Calculated properties

r²SCAN predicts that EuIrP in P2₁3 has a CV,m at 50 K of 28.2 J/(mol K), a CV,m at 100 K of 47.1 J/(mol K), a CV,m at 200 K of 62.7 J/(mol K), a CV,m at 298 K of 68.4 J/(mol K), a CV,m at 600 K of 73.2 J/(mol K) and a CV,m at 1000 K of 74.1 J/(mol K).
PBEsol+DMFT predicts that TaTiNb₄Ge₄ in P4/m (+1.5% (110) biaxial strain) has an electronic specific heat coefficient Cel/T of 15.08 mJ/(mol K²).
PBEsol+DMFT gives BiTiO₃ in R3̄c an electronic specific heat coefficient Cel/T of 7.010 mJ/(mol K²).
r²SCAN predicts that Sc₂MgNb in P4/mmm has a ΔE_hull of 78 meV atom⁻¹, a cohesive energy per atom of 3.99 eV/atom, a DOS at the Fermi level of 1.08 per eV per atom, a bare linear specific-heat coefficient γb of 10.20 mJ/(mol K²) and a ρ_calc of 3.91 g/cm3.
PBEsol+DMFT predicts that RhLi₇ in Fm3̄m has an electronic specific heat coefficient Cel/T of 7.432 mJ/(mol K²).
r2SCAN+rVV10 predicts that K2NaInCl6 in P21/c has a CV,m at 50 K of 96 J/(mol K), a CV,m at 100 K of 176 J/(mol K), a CV,m at 200 K of 225 J/(mol K), a CV,m at 298 K of 238 J/(mol K), a CV,m at 600 K of 246 J/(mol K) and a CV,m at 1000 K of 248 J/(mol K).
PBEsol+DMFT predicts that Pd₅SnAs₂ in Immm (at the lattice parameters of Ni₅SnAs₂) has an electronic specific heat coefficient Cel/T of 5.968 mJ/(mol K²).
r²SCAN predicts that Ti2Ni2GeSb in I-42d has a phonon entropy Sph(50 K) of 9.6 J/(mol K), a phonon entropy Sph(100 K) of 46.2 J/(mol K), a phonon entropy Sph(200 K) of 120.0 J/(mol K), a phonon entropy Sph(298 K) of 172.8 J/(mol K), a phonon entropy Sph(600 K) of 273.6 J/(mol K) and a phonon entropy Sph(1000 K) of 348.6 J/(mol K).